- Ir2MnSn (space group P4/mmm): DFT (r2SCAN) unit cell volume 61.88 Å³, number of formula units Z 1
- La2BCl (space group R-3m): DFT (r2SCAN) unit cell volume (hexagonal axes) 312.2 Å³, number of formula units Z 3
- Ca2InNi2 (space group Immm, no. 71): DFT (LDA) unit cell volume 193.4 Å³, number of formula units Z 2
- YNiHfN3 (space group C2/m, no. 12): DFT (r2SCAN) unit cell volume (24 atoms) 295.9 Å³